When W on In's site in ZnInGaO4 (space group R3m) is calculated with HSE06 (remark: further charges may be stable), the dFC (hole capture, initial charge state +2) is 0.94 eV, the average phonon energy for hole capture in charge state +2 is 73 meV and the Huang–Rhys factor (lower bound) for hole capture in the +2 charge state is 12.8.

We ran r2SCAN with HSE06 band edges on vanadium incorporated on the Zn sublattice in hexagonal zinc(II) oxide (space group P6_3mc, No. 186) (Wyckoff position 2b at (1/3, 2/3, 0.83)) (remark: further charges may be stable) and found that its structural relaxation energy after a defect of charge +3 captures an electron is 0.91 eV, its mean phonon energy of the q → q − 1 electron-capture transition with q = +3 is 72 meV and its lower bound on the Huang–Rhys factor S for electron capture in charge state +3 is 12.5.